[r2SCAN] Mg2AgSn (space group P4/mmm), 119Sn Mössbauer spectrum: isomer shift against CaSnO3 or SnO2 (Sn) = 2.53 mm/s, quadrupole splitting (Sn) = 0.37 mm/s, field gradient Vzz (Sn) = -4.49 ×10²¹ V/m², field gradient's asymmetry (Sn) = 0.00
[r2SCAN] Y2Sc3Sn2 (space group C2/m), 119Sn Mössbauer spectrum: isomer shift against CaSnO3 or SnO2 (Sn) = 1.75 mm/s, quadrupole splitting (Sn) = -0.63 mm/s, field gradient Vzz (Sn) = 6.67 ×10²¹ V/m², field gradient's asymmetry (Sn) = 0.94
[r2SCAN] InMg2Sn2 (space group #127), 119Sn Mössbauer spectrum: isomer shift against CaSnO3 or SnO2 (Sn) = 2.28 mm/s, quadrupole splitting (Sn) = -1.04 mm/s, field gradient Vzz (Sn) = 11.3 ×10²¹ V/m², field gradient's asymmetry (Sn) = 0.81
[r2SCAN] CoScSn (space group #129), 119Sn Mössbauer spectrum: isomer shift against CaSnO3 or SnO2 (Sn) = 1.68 mm/s, quadrupole splitting (Sn) = 0.07 mm/s, field gradient Vzz (Sn) = -0.77 ×10²¹ V/m², field gradient's asymmetry (Sn) = 0.56